{"compound": "SnTiPtSe6 (tin titanium platinum selenide)", "space_group": "P-31c", "method": "r2SCAN+D3(BJ)", "unit-cell volume [Å³]": 429.3, "number of atoms in the cell": 18, "volume per atom [Å³]": 23.85}
{"compound": "Heusler MgNi2Sn", "method": "SCAN", "unit-cell volume (Z = 4) [Å³]": 224.1, "volume per atom [Å³]": 14.01}
{"compound": "Cd3Hg2Zn2S7 (cadmium mercury zinc sulfide)", "space_group": "R3m", "method": "r²SCAN", "unit-cell volume (hexagonal axes) [Å³]": 1001, "number of atoms in the cell": 42, "volume per atom [Å³]": 23.84}
{"compound": "Zr-Hg-Al compound Zr2HgAl", "space_group": "P4/mmm", "method": "LDA", "unit-cell volume (4 atoms) [Å³]": 75.93}
{"compound": "W", "space_group": "Fm-3m", "method": "EAM (force field)", "unit-cell volume (4 atoms) [Å³]": 70.05}
{"compound": "hcp zinc", "space_group": "P63/mmc", "method": "PBE", "unit-cell volume [Å³]": 29.95, "number of atoms in the cell": 2}
{"compound": "TaVO5 (tantalum vanadium oxide)", "space_group": "Pnma", "method": "r²SCAN", "unit-cell volume (Z = 4) [Å³]": 460.6}
{"compound": "Y2Cu3Al", "space_group": "R-3m", "method": "PBEsol", "unit-cell volume (hexagonal axes) [Å³]": 308.4, "number of atoms in the cell": 18}
{"compound": "Lu-Ni compound LuNi5", "space_group": "P6/mmm", "method": "r²SCAN", "unit-cell volume [Å³]": 77.46, "number of formula units Z": 1}
{"compound": "MoCoSi (molybdenum cobalt silicide)", "space_group": "F-43m", "method": "PBE", "unit-cell volume [Å³]": 170.6, "number of formula units Z": 4}
{"compound": "Na2GeMoN4", "space_group": "I-4", "method": "r2SCAN-L", "unit-cell volume (16 atoms) [Å³]": 226.2, "volume per atom [Å³]": 14.13}
{"compound": "Li2AuSb (lithium gold antimonide)", "space_group": "F-43m", "method": "SevenNet-l3i5 (machine-learned potential)", "unit-cell volume (16 atoms) [Å³]": 290.6}
{"compound": "rocksalt gallium telluride", "space_group": "Fm-3m", "method": "PBEsol", "unit-cell volume [Å³]": 194.4, "number of formula units Z": 4}
{"compound": "TaAl6", "space_group": "I4/mmm", "method": "MACE-MPA-0 (machine-learned potential)", "unit-cell volume (14 atoms) [Å³]": 231.7}
{"compound": "Mn-Co-Fe compound MnCo4Fe4", "space_group": "I4/mmm", "method": "r²SCAN", "remark": "doubtful: it relaxed to a cell whose proportions differ from the given one's by over 8%", "unit-cell volume (Z = 2) [Å³]": 211.3}
{"compound": "Rh2AgGe", "space_group": "Pm-3m", "method": "PBEsol", "unit-cell volume [Å³]": 229.7, "number of formula units Z": 4}